Calculated properties

crystal, symmetry, method, magnetization M [μ_B/atom]
MnFe2O2F4, "Pbcn, no. 60", r2SCAN+U, 0.00
Ga3AsS3, "Cm, no. 8", DFT-r2SCAN, 0.00
Li4AuN, "R-3m, no. 166", r2SCAN+rVV10, 0.00
AcCrHO2, "P42/mnm, no. 136", r2SCAN+rVV10, 0.00
KMgP, P4/nmm, r2SCANh, 0.00
Ca6PbSBr6Cl6, "R-3, no. 148", DFT-r2SCAN, 0.00
NaTcO(AsO4), Pna21, DFT-r2SCAN, 0.00
CuSCN, "P63mc, no. 186", DFT-PBE, 0.00
Pb2UO5, "C2/c, no. 15", DFT-r2SCAN, 0.00
Na6Fe4O9, P-1, DFT-r2SCAN, 0.00
Cs2Pd, P63/mmc, DFT-r2SCAN, 0.00
LiNiSi, "P4/nmm, no. 129", DFT-r2SCAN, 0.00